DFT results

Formula	Space group	Theory	Result
GeNbTe6	Pm	r²SCAN+rVV10	unit cell volume (Z = 1) 228.5 Å³
trirutile MnSb2O6	-	DFT-HSE06	unit cell volume (18 atoms) 209.5 Å³
TaRhNi	#194	SCAN+rVV10	cell volume V 81.29 Å³; number of formula units Z 2
Be5Sc	#191	DFT-r2SCAN	conventional cell volume (Z = 1) 62.62 Å³
Ga4Al2As5Sb	#156	PET-MAD-S 1.6 (machine-learned potential)	volume of the unit cell (12 atoms) 287.3 Å³; volume per atom 23.94 Å³
Mg3Rh2Ni	#65	DFT-PBEsol	unit-cell volume (12 atoms) 171.8 Å³
YGa3N4	#47	PET-OMat-S (machine-learned potential)	unit-cell volume 89.60 Å³; number of atoms in the cell 8
HfNbGe4	#22	DFT-r2SCAN	volume of the conventional unit cell (24 atoms) 405.1 Å³
In5P3As2	#160	DFT (LDA)	volume of the unit cell (hexagonal axes) 772.3 Å³; number of formula units Z 3; volume per atom 25.74 Å³
BiFeVO5	#2	r²SCAN+U	volume of the unit cell 221.3 Å³; number of atoms in the cell 16; volume per atom 13.83 Å³
NaLaTl2I6	R3	DFT-HSE06	volume of the conventional unit cell (hexagonal axes, Z = 3) 1399 Å³
Co2In3Ni2	#160	SevenNet-l3i5 (machine-learned potential)	conventional cell volume (hexagonal axes) 343.6 Å³; number of atoms in the cell 21
Cd2Hg2ZnTe5	#44	PET-OMat-S (machine-learned potential)	volume of the unit cell (20 atoms) 702.7 Å³
HgZn3Se2Te2	#156	PET-OMAD-S (machine-learned potential)	conventional cell volume 213.3 Å³; number of formula units Z 1
NaCuO2	#59	r²SCAN+U	unit cell volume (Z = 18) 812.2 Å³
CaV4O11	#12	DFT-r2SCAN	unit cell volume 490.9 Å³; number of formula units Z 2